formula, symmetry, system, method, remark, result
SnTe2, R-3m, -, r2SCAN+rVV10, -, "electrons per atom (filled shells, Sn 5s) 1.5; band centre from the Fermi level (filled shells, Sn 5s) -7.53 eV; electrons per atom (filled shells, Sn 5p) 2.3; electrons per atom (filled shells, Te 5s) 1.8; band centre from the Fermi level (filled shells, Te 5s) -10.95 eV; electrons per atom (filled shells, Te 5p) 4.2"
NaTl3(SeO4)2, P-3m1, -, r²SCAN, -, mean electron effective mass 0.54 electron masses
AlP (001) with a Cd overlayer, -, -, r2SCAN with HSE06 band edges, this method failed a lab check: a barrier's change between two contacts on one III–V crystal; this method failed a lab check: a barrier's change between two nitrides or other such compounds on Si or Ge, electron barrier 1.22 eV; hole barrier 1.04 eV
ordered Hf1.5Ti0.5Rh, P4mm, -, r²SCAN, -, states at Fermi level with spin-orbit coupling 0.64 per eV per atom; cohesive energy with spin-orbit coupling 6.17 eV/atom
SnMgP2, I-42d, -, HSE06, -, computed least direct gap 2.15 eV; computed band gap with spin-orbit coupling 2.14 eV
HfSr4O6, R-3c, electrons as charge carriers, r2SCAN with spin–orbit coupling, -, Seebeck coefficient at 600 K (doping 1e+18 per cm³) -752 μV/K; Seebeck coefficient at 600 K (doping 1e+19 per cm³) -554 μV/K; Seebeck coefficient at 600 K (doping 1e+20 per cm³) -355 μV/K; Seebeck coefficient at 600 K (doping 1e+21 per cm³) -154 μV/K
sillimanite (Al2SiO5), Pnma, "Ni_Al center (6-fold site), substituted fraction x = 1/8", EV93, -, net spin moment of the cell 0.997 μB; largest spin moment on one atom 0.842 μB
TaAs, I41md, electrons as charge carriers, r2SCAN with spin–orbit coupling, "The undoped crystal's own electrons and holes change the coefficient by 10 μV/K or more up to 10²⁰ per cm³ at 300 K, up to 10²⁰ at 600 K and up to 10²¹ at 900 K, and the second set's often at heavier doping and lower temperature too. Those values, of which some even have their sign reversed, hang on the overlap, and on giving electrons and holes the same relaxation time. r2SCAN can close a real gap. HSE06 gives these bands no gap", Seebeck coefficient at 900 K (doping 1e+18 per cm³) -22 μV/K; Seebeck coefficient at 900 K (doping 1e+19 per cm³) -24 μV/K; Seebeck coefficient at 900 K (doping 1e+20 per cm³) -47 μV/K; Seebeck coefficient at 900 K (doping 1e+21 per cm³) -117 μV/K
ordered Ag2Sn0.25Ge0.75SeS2, Cm, -, r2SCANh, -, formation energy -0.31 eV per atom
GaCd2CuSe4, Pmn21, -, r²SCAN, doubtful, extinction coefficient at 589 nm 0.350
V2Ni2Rh, C2/m, -, r²SCAN, -, volume 12.2 Å³ per atom
Mn3MgTe4, P4/nmm, -, r2SCAN+rVV10, -, largest atomic moment 4.15 μB; magnetisation 0.00 T; lead of parallel spins over the best other order -389 meV per magnetic atom
PdNiNbTa, P4mm, -, r²SCAN, -, shear modulus 70.4 GPa; Young's modulus 190 GPa; Poisson ratio 0.35; density 11.8 g/cm³; hydrostatic bulk modulus 212 GPa; universal anisotropy index 1.2
ordered Mg0.5Zn0.5Se, P3m1, electrons as charge carriers, HSE06 with spin–orbit coupling, -, Seebeck coefficient at 600 K (doping 1e+18 per cm³) -332 μV/K; Seebeck coefficient at 600 K (doping 1e+19 per cm³) -152 μV/K; Seebeck coefficient at 600 K (doping 1e+20 per cm³) -64 μV/K
glassy Ga16Ge45Se39 (at.%), -, -, r2SCAN+rVV10, a learned potential made the glass; this method failed its lab check; its conductivities tend to be low, Allen-Feldman thermal conductivity at 300 K 0.260 W/(m K); thermal diffusivity at 300 K 0.166 mm²/s
Mg5Ca, Cmmm, -, r²SCAN, -, interband ε2 (3 eV) 3.9; interband ε2 (5 eV) 1.5